First-principles data

| crystal | symmetry | system | theory | result |
|---|---|---|---|---|
| tetragonal CaAg2F8 (calcium silver fluoride) | I422, tetragonal | p-type transport | r²SCAN+SOC | Seebeck coefficient (1e+18 cm⁻³ doping, 300 K) 687 μV/K; Seebeck coefficient (1e+19 cm⁻³ doping, 300 K) 490 μV/K; Seebeck coefficient (1e+20 cm⁻³ doping, 300 K) 299 μV/K; Seebeck coefficient (1e+21 cm⁻³ doping, 300 K) 152 μV/K |
| hexagonal Mg3BO6H3 | P6_3/m, hexagonal | - | r²SCAN+SOC | VB spin splitting 0.00 meV; linear-in-k valence-band spin-splitting parameter 0.00 eV Å; conduction-band spin splitting 0.00 meV; spin-splitting strength α in the conduction band 0.00 eV Å |